{"formula": "Sc4Te5S", "sg": "C2/m", "case": "at 600 K", "xc": "r²SCAN+rVV10", "phonon frequency below which 50% of the heat is carried for a grain size of 100 nm [cm⁻¹]": 47, "phonon frequency below which 90% of the heat is carried for a grain size of 100 nm [cm⁻¹]": 103}
{"formula": "Sc4Ag3Au", "sg": "P4/mmm", "xc": "DFT-r2SCAN", "E_f [eV per atom]": -0.42}
{"formula": "Sc2Se2S", "sg": "C2/m", "case": "Sc vacancy, site 2d at 0 0.5 0.5, in the growth that favours it most", "xc": "r²SCAN with HSE06 band edges", "remark": "further charges may be stable", "formation energy (charge +1, Fermi level at VBM) [eV]": 2.45, "formation energy (charge 0, Fermi level at VBM) [eV]": 3.01, "formation energy (charge -1, Fermi level at VBM) [eV]": 3.06, "formation energy (charge -3, Fermi level at VBM) [eV]": 3.55}
{"formula": "I-4 Ni3P(100) on P-4m2 AlInAs2(100) [zincblende (110)]", "xc": "r²SCAN+rVV10", "remark": "this method failed a lab check: work of separation", "separation work [J m-2]": 1.79}
{"formula": "RbMgP", "sg": "P4/nmm", "xc": "r²SCAN+rVV10 shifted to the HSE06 gap", "theoretical onset energy in excess of the band gap E_g [eV]": 0.12, "E_onset (direct absorption, α = 10/μm) [eV]": 3.26, "absorption coefficient at 589 nm from direct transitions [per μm]": 0.00, "photovoltaic efficiency limit of a 0.5 μm film from direct optical transitions [%]": 11.4}
{"formula": "Ga2MoO6", "sg": "P42/mnm", "xc": "r²SCAN+U", "net spin moment [μB/atom]": 0.00}
{"formula": "Cu2MgSe2", "sg": "R-3m, No. 166", "xc": "HSE06 + spin-orbit coupling", "relaxation-time-normalized electrical conductivity of the undoped crystal parallel to the a axis at 900 K [×10¹⁸ per Ω m s]": 0.0023, "ratio of c-axis electrical conductivity to relaxation time at 900 K without doping [×10¹⁸ per Ω m s]": 0.0022}
{"formula": "Ag5In4", "sg": "P-1, No. 2", "xc": "DFT-r2SCAN", "ρλ along the worst axis [×10⁻¹⁶ Ω m²]": 13.9}